DFT results

As1 In5 N2 P2 (space group R3m) | MACE-MPA-0 (machine-learned potential) | conventional cell volume (hexagonal axes) 680.0 Å³ | number of formula units Z 3
O6 Si2 Zr1 (space group C222) | SevenNet-0+D3(BJ) (machine-learned potential) | conventional cell volume 314.2 Å³ | number of formula units Z 2
Al1 Hf1 Si1 (space group Fdd2) | HSE12s+SOC | volume of the unit cell 415.3 Å³ | number of atoms in the cell 24
Ga2 Ge1 Si1 V12 (space group Fm-3) | PBEsol | cell volume V 840.3 Å³ | number of formula units Z 4
Al1 Ga1 Ni2 (space group P4/mmm) | RPBE | volume of the unit cell 50.38 Å³ | number of atoms in the cell 4 | volume per atom 12.59 Å³
Ca2 O8 Sn3 (space group C2/m) | HSE06 | volume of the conventional unit cell (26 atoms) 359.8 Å³
Mn1 Ta2 (space group I4/mmm) | HSE06 | unit cell volume (Z = 2) 93.27 Å³
Ga1 Ni1 Pt1 Ru1 (space group F-43m) | PBEsol | cell volume (16 atoms) 214.2 Å³
CaCdBi4O12 (space group Pm) | MACE-MPA-0 (machine-learned potential) | volume of the conventional unit cell 270.8 Å³ | number of formula units Z 1
Ag5 Al1 (space group P4/mmm) | EAM (force field) | unit cell volume (6 atoms) 101.7 Å³ | volume per atom 16.95 Å³
Ba1 F6 V1 (space group R-3) | PET-OMat-S+D3(BJ) (machine-learned potential) | unit-cell volume (hexagonal axes, 24 atoms) 344.1 Å³ | volume per atom 14.34 Å³
Cu1 F6 Tc1 (space group R-3) | PBEsol | conventional cell volume (hexagonal axes) 297.7 Å³ | number of formula units Z 3 | volume per atom 12.41 Å³
Ca1 Pb2 Sn1 (space group P4/mmm) | r2SCAN | cell volume V 114.9 Å³ | number of atoms in the cell 4 | volume per atom 28.73 Å³
V2 Zr1 (space group P6/mmm) | PBEsol | unit cell volume 48.77 Å³ | number of atoms in the cell 3 | volume per atom 16.26 Å³
Fe2 Ni2 Pd2 Pt1 (space group C2/m) | r2SCAN | cell volume 183.4 Å³ | number of atoms in the cell 14 | volume per atom 13.10 Å³
AuCuZnAl (space group F-43m) | PET-OMat-S (machine-learned potential) | unit-cell volume (16 atoms) 235.7 Å³ | volume per atom 14.73 Å³
C$_{6}$H$_{8}$Cl$_{6}$Cu$_{2}$N$_{4}$ (space group P-1) | r²SCAN+D3(BJ) (remark: not the ground state) | unit-cell volume (Z = 1) 331.2 Å³ | volume per atom 12.74 Å³
Bi2 Ca4 O1 (space group I4/mmm) | LAK | unit cell volume (14 atoms) 383.5 Å³
Pt3 Rb2 S4 (space group Fmmm) | r2SCAN | unit cell volume (Z = 4) 914.4 Å³
Cd5 Mg1 Se6 (space group P3m1) | PBEsol | unit-cell volume 334.9 Å³ | number of formula units Z 1
Ag1 In2 O4 Rb1 (space group P6$_{3}$/mmc) | r2SCAN | conventional cell volume (Z = 2) 242.4 Å³
GaAl4N2P3 (space group R3m) | BEEF-vdW | volume of the conventional unit cell (hexagonal axes, 30 atoms) 502.7 Å³
Sr4SbTe2Cl (space group I4/mmm) | LDA | unit cell volume 533.8 Å³ | number of atoms in the cell 16 | volume per atom 33.36 Å³
Ni1 V2 (space group Fm-3m) | PBE | unit cell volume (Z = 4) 174.4 Å³
Ag2 Al1 Ba1 S4 (space group I222) | HSE06 | volume of the conventional unit cell (16 atoms) 367.8 Å³
Al2 Ga2 Mg1 O8 Zn1 (space group Imm2) | vdW-DF-cx | unit cell volume 285.7 Å³ | number of formula units Z 2
body-centered cubic niobium metal | PBE | conventional cell volume (2 atoms) 36.24 Å³ | volume per atom 18.12 Å³
CsAs4F13 (space group I-4) | r2SCAN | volume of the conventional unit cell 609.9 Å³ | number of atoms in the cell 36
Ga3 Ru1 (space group P4$_{2}$/mnm) | PBEsol | cell volume V 278.0 Å³ | number of atoms in the cell 16 | volume per atom 17.38 Å³
Mo5 Si8 Ta3 (space group Pmm2) | PBE | unit cell volume (16 atoms) 245.6 Å³ | volume per atom 15.35 Å³
Cd1 Ti1 (space group P-6m2) | MACE-MPA-0 (machine-learned potential) | unit cell volume 117.0 Å³ | number of atoms in the cell 6
CdAuF5 (space group P-1) | r2SCAN | volume of the unit cell (Z = 1) 112.8 Å³ | volume per atom 16.11 Å³